La2Y4Sn3O2 (space group I4/mmm) / r2SCAN / saturation magnetic polarisation Js: 0.051 T / P(EF): 22 %
La4Ag2InAl (space group R-3m) / r2SCAN / saturation magnetic polarisation Js: 0.034 T / P(EF): 30 %
Mg3CoNi2 (space group Fd-3m) / r2SCAN / saturation magnetic polarisation Js: 0.32 T / P(EF): -32 %
PbNiCr2O8 (space group P-3m1) / r²SCAN+U / saturation magnetic polarisation Js: 0.14 T
CaCrNiP2 (space group I-4m2) / r2SCAN / saturation magnetic polarisation Js: 0.28 T / P(EF): 68 %
Li4MnBr6F (space group F-43m) / r²SCAN+U+rVV10 / saturation magnetic polarisation Js: 0.15 T / P(EF): 100 %
YCrSnO6 (space group Cc) / r²SCAN+U / saturation magnetic polarisation Js: 0.11 T
Sr2GaGeSe5 (space group Cmc21) / r²SCAN+rVV10 / saturation magnetic polarisation Js: 0.014 T / P(EF): -8 %
MnPd6Bi (space group Fm-3m) / r2SCAN / saturation magnetic polarisation Js: 0.00 T / magnitude of the spin polarisation P at the Fermi energy: 0.00 %
La6PdTe2 (space group P-62m) / r²SCAN+rVV10 / saturation magnetic polarisation Js: 0.012 T / P(EF): -3 %
filled skutterudite SrFe4P12 / r2SCAN / saturation magnetic polarisation Js: 0.078 T / P(EF): -79 %
TiMnP (space group P-62m) / r2SCAN / saturation magnetic polarisation Js: 0.18 T / P(EF): -3 %
Y2Co2Al (space group Immm) / r2SCAN / saturation magnetic polarisation Js: 0.28 T / P(EF): 19 %
HgV4Te8 (space group F-43m) / r²SCAN+rVV10 / saturation magnetic polarisation Js: 0.21 T
Mn6O5F7 (space group C2) / r²SCAN+U / saturation magnetic polarisation Js: 1.43 T / P(EF): 100 %
Pd9PtAu2 (space group P4/mmm) / r2SCAN / saturation magnetic polarisation Js: 0.18 T / P(EF): -48 %